DFT results

Calculations on Ag3ReCl2F6 [C2/m] with r2SCAN yield an EFG Vzz (Re) of 30.2 ×10²¹ V/m², a Re-site field-gradient asymmetry parameter of 0.21, a magnitude of the Re quadrupole coupling constant of 1417 MHz, a highest Re NQR frequency of 422 MHz, an EFG Vzz (Cl) of 8.56 ×10²¹ V/m² and a Cl-site field-gradient asymmetry parameter of 0.93. Calculations on kiddcreekite (Cu6SnWS8) with r2SCAN (remark: signs depend on the cell's orientation) yield a 41 component of the linear electro-optic tensor r of -1.08 pm/V. Calculations on orthorhombic SrLaAgS3 [Pnma, #62] with r2SCAN+rVV10 yield an axial strain εa (%) at a volume strain of 1% of 0.25, a Δb/b (%) per 1% ΔV/V of 0.21 and a percentage change in lattice constant c for a volume change of 1% of 0.54. Calculations on NbPd12Cu6 [R-3] with r2SCAN yield an EFG Vzz (Nb) of -1.63 ×10²¹ V/m², a Nb-site field-gradient asymmetry parameter of 0.00, a magnitude of the Nb quadrupole coupling constant of 12.6 MHz, a highest Nb NQR frequency of 2.10 MHz, an EFG Vzz (Cu) of 0.80 ×10²¹ V/m² and a Cu-site field-gradient asymmetry parameter of 0.63. Calculations on a missing O atom (v_O) in normal spinel dimagnesium titanate with r2SCAN with HSE06 band edges yield a no. of unpaired e⁻ (charge +2) of 0.00, a no. of unpaired e⁻ (charge +1) of 1 and a no. of unpaired e⁻ (charge 0) of 0.00. With r2SCAN+rVV10, we obtain for orthorhombic tritin tetranitride [Cmmm, #65] an E_form of 0.37 eV/atom. Calculations on pyroxene-type BiGaO3 (+1.5% equibiaxial strain in (010)) with r2SCAN yield a first-shell Ga bond distance (max.) of 1.872 Å and a (010) out-of-plane strain of -1.281 %. With r2SCAN, we obtain for rhombohedral Ba3AgSbO6 [R-3c, #167] (temperature: 300 K) a size of cubic forces relative to harmonic forces in per cent for classical thermal motion of 18, a four-phonon share of heat-carrying phonon scattering in per cent of 18 and a coherences' conductivity κC as a percentage of total lattice thermal conductivity of 17. With r2SCAN, we obtain for triclinic KNiPaS4 [P-1, #2] a hole effective mass at 14° from the b axis of 1.3 m_0 and a hole mass 24° off the a-axis of 4.4 m_0. Calculations on rhombohedral CuMnCr2O6 [R3, #146] with HSE06 yield a magnitude of the largest Mn magnetic moment within atomic spheres of 2.74 μB, a magnitude of the largest Cr magnetic moment within atomic spheres of 2.44 μB, a magnitude of the largest Cu magnetic moment within atomic spheres of 0.74 μB and a magnitude of the largest O magnetic moment within atomic spheres of 0.12 μB. Calculations on trigonal Sr3MnNi2O9 [P-3m1, #164] with PBEsol (remark: doubtful) yield an E_form of -1.84 eV/atom. Calculations on tetragonal CuFeI4 [I-4, #82] with r2SCAN+U+rVV10 yield an EFG Vzz (Cu) of -0.90 ×10²¹ V/m², a Cu-site field-gradient asymmetry parameter of 0.00, a magnitude of the Cu quadrupole coupling constant of 4.79 MHz, a highest Cu NQR frequency of 2.40 MHz, an EFG Vzz (Fe) of 1.86 ×10²¹ V/m² and a Fe-site field-gradient asymmetry parameter of 0.00. Calculations on a substitutional Ce impurity at the Ca site (Ce_Ca) in monoclinic ordered Sr0.25Ca0.75HfO3 [Pm, #6] (Wyckoff site 1b, x = 0.98, y = 0.5, z = 0.91, growth conditions minimizing the defect formation energy) with r2SCAN with HSE06 band edges yield a formation energy E_f of the defect with charge +2 for a Fermi level at the top of the valence band of -7.48 eV, a formation energy E_f of the defect with charge +1 for a Fermi level at the top of the valence band of -4.74 eV, a formation energy E_f of the defect with charge 0 for a Fermi level at the top of the valence band of 0.86 eV and a formation energy E_f of the defect with charge -1 for a Fermi level at the top of the valence band of 7.18 eV. Calculations on CuAu-ordered GaSb0.5As0.5 with r2SCAN+rVV10 and r2SCAN yield an average ion-clamped dielectric constant of 14.24. Calculations on hexagonal lanthanum monosulphide [P63/mmc, #194] with r2SCAN+rVV10 yield an ε2 at 3 eV excluding the intraband (Drude) term of 2.4 and an ε2 at 5 eV excluding the intraband (Drude) term of 5.9. Calculations on the 99Ru Mössbauer spectrum of orthorhombic RuIr5Ga6 [Immm, #71] with r2SCAN yield a Ru isomer shift relative to Ru metal of -0.67 mm/s, an eQV_zz(Ru) of -0.09 mm/s, an EFG Vzz (Ru) of -1.21 ×10²¹ V/m² and a Ru-site field-gradient asymmetry parameter of 0.74.